Crystal  Space group  Theory  Total spin moment per formula unit [μB]
PdAs2  Pa-3  r2SCAN  0.00
TaGe<sub>9</sub>  No. 65  r2SCAN  0.00
MgFeO2  Pmmn  r²SCAN+U  0.00
RhFe<sub>2</sub>  No. 139  r2SCAN  7.03
RuCa<sub>3</sub>NaO<sub>6</sub>  No. 167  r2SCAN  0.00
SnW<sub>31</sub>  No. 225  r2SCAN  0.00
GdRbSe<sub>2</sub>  No. 166  PBE  0.00
UMnCsS<sub>4</sub>  No. 11  r²SCAN+rVV10  6.00
gallium orthoniobate (GaNbO<sub>4</sub>)  No. 109  HSE06  0.00
Cu2AsO4  P-1  r²SCAN+U  0.00
V<sub>2</sub>LiF<sub>6</sub>  No. 102  PBE+U  5.00
Al<sub>2</sub>Gd  No. 227  PBEsol+SOC  7.34